Calculated properties

Crystal; Space group; Theory; Remark; Net moment [μB/atom]
rubidium thallium tin telluride (RbTl3SnTe4); #218; r²SCAN+rVV10; -; 0.00
Pt2SbTe; #160; r²SCAN+rVV10; -; 0.00
perovskite-type RbNbO3; #38; r²SCAN+rVV10; -; 0.00
intermetallic FeCoNi2; #216; DFT (PBEsol); -; 1.39
EuBi3O4Br4; #99; r²SCAN+rVV10; the magnetic order is undecided; 0.50
barium niobium oxide (BaNb2O6); #55; DFT (r2SCAN); -; 0.00
LaEr3CO4; Cmc21; DFT (PBE); 4f moments left out; 0.00
Sr2YSbO6; Fm-3m; DFT (r2SCAN); -; 0.00